DFT results

Compound & Symmetry & Method & Result & measured \\
\hline
CsSnBr2Cl & Pnma & r2SCAN+rVV10 & crystal density 4.31 g cm⁻³; decomposition energy (negative if stable) -2 meV/atom; cohesive energy (E_coh) 3.19 eV atom⁻¹ & - \\
KLuF4 & P2_1/m & r²SCAN & crystal density 5.94 g cm⁻³; decomposition energy (negative if stable) 38 meV/atom; cohesive energy (E_coh) 5.38 eV atom⁻¹ & KLuF4 (phase not stated): density 5.2 g/cm³ \\
K2S2O6 & P6_3mc & GGA-PBE & crystal density 2.17 g cm⁻³; decomposition energy (negative if stable) 27 meV/atom; cohesive energy (E_coh) 4.29 eV atom⁻¹ & K2S2O6 (hexagonal, P321): density 2.27 g/cm³ \\
Na2Pd3S4 & Immm & r²SCAN & crystal density 4.73 g cm⁻³; decomposition energy (negative if stable) 74 meV/atom; cohesive energy (E_coh) 3.61 eV atom⁻¹ & - \\
CdGeN2 & R-3m & GGA-PBEsol & crystal density 8.069 g cm⁻³; average nearest-neighbor distance 2.146 Å; length of lattice vector a 3.037 Å; lattice parameter c 16.46 Å; average Cd-site bond length (6 nearest neighbors) 2.428 Å & - \\
NaIr2O6 & P-31m & r²SCAN & crystal density 7.16 g cm⁻³; decomposition energy (negative if stable) 30 meV/atom; cohesive energy (E_coh) 4.55 eV atom⁻¹; N(EF) 0.10 per eV per atom & - \\
MnS & P4/nmm & r²SCAN & crystal density 3.44 g cm⁻³; decomposition energy (negative if stable) 92 meV/atom; cohesive energy (E_coh) 4.12 eV atom⁻¹ & MnS (Fm-3m): cohesive energy 773.7 kJ/mol, or 4.009 eV per atom (enthalpy of atomisation at 298 K); MnS (cubic): density 3.99 g/cm³ (298 K) \\
LiMnN2 & I-42d & r²SCAN & crystal density 3.50 g cm⁻³; decomposition energy (negative if stable) 140 meV/atom; cohesive energy (E_coh) 4.00 eV atom⁻¹; N(EF) 0.17 per eV per atom & - \\
Y3GaS6 & Cmc2_1 & r²SCAN & crystal density 3.83 g cm⁻³; decomposition energy (negative if stable) -8 meV/atom; cohesive energy (E_coh) 5.31 eV atom⁻¹ & - \\
CsClF2 & I4/mcm & r²SCAN & crystal density 3.68 g cm⁻³; cohesive energy (E_coh) 2.76 eV atom⁻¹ & - \\
VWO4 & P-1 & r2SCAN+U & crystal density 7.61 g cm⁻³; decomposition energy (negative if stable) 35 meV/atom & - \\
BaMn2O(PO4)2 & C2 & r2SCAN+U & crystal density 4.03 g cm⁻³ & - \\
TiCo2Be & Fm-3m & GGA-PBEsol & crystal density 6.90 g cm⁻³; N(EF) 0.13 per eV per atom & - \\
Co3AuN & Pm-3m & r²SCAN & crystal density 11.51 g cm⁻³; decomposition energy (negative if stable) 23 meV/atom; cohesive energy (E_coh) 4.46 eV atom⁻¹; N(EF) 0.36 per eV per atom & - \\
LuAcO2Cl2 & Pmc2_1 & r²SCAN & crystal density 7.17 g cm⁻³; cohesive energy (E_coh) 6.06 eV atom⁻¹ & - \\
K3Mn4O8 & C2/m & r²SCAN & crystal density 3.98 g cm⁻³; cohesive energy (E_coh) 4.55 eV atom⁻¹ & - \\
LiInSn4 & P4/mmm & r²SCAN & crystal density 6.28 g cm⁻³; decomposition energy (negative if stable) 173 meV/atom; cohesive energy (E_coh) 2.81 eV atom⁻¹; N(EF) 0.37 per eV per atom & - \\
YNi3Pt2 & P6/mmm & r²SCAN & crystal density 11.82 g cm⁻³; decomposition energy (negative if stable) 57 meV/atom; cohesive energy (E_coh) 5.46 eV atom⁻¹; N(EF) 0.67 per eV per atom & - \\
NbFeSi & Pnma & r²SCAN & crystal density 7.06 g cm⁻³; decomposition energy (negative if stable) -72 meV/atom; cohesive energy (E_coh) 5.82 eV atom⁻¹; N(EF) 0.59 per eV per atom & - \\
Cs2TlCuF6 & Fm-3m & r²SCAN & crystal density 5.86 g cm⁻³; decomposition energy (negative if stable) 26 meV/atom; cohesive energy (E_coh) 3.64 eV atom⁻¹ & - \\
K2ZnSiTe4 & I-42m & r²SCAN & crystal density 4.40 g cm⁻³; decomposition energy (negative if stable) 1 meV/atom; cohesive energy (E_coh) 2.86 eV atom⁻¹ & - \\
sylvanite (AgAuTe4) & - & GGA-PBE & crystal density 7.66 g cm⁻³; decomposition energy (negative if stable) -18 meV/atom; cohesive energy (E_coh) 2.61 eV atom⁻¹; N(EF) 0.08 per eV per atom & density 8.16 g/cm³ (sylvanite) \\
MnWN2 & Pbcm & r²SCAN & crystal density 10.91 g cm⁻³; cohesive energy (E_coh) 5.82 eV atom⁻¹ & - \\
PdTcCl6 & P-1 & r2SCAN+rVV10 & crystal density 3.86 g cm⁻³; cohesive energy (E_coh) 3.23 eV atom⁻¹ & - \\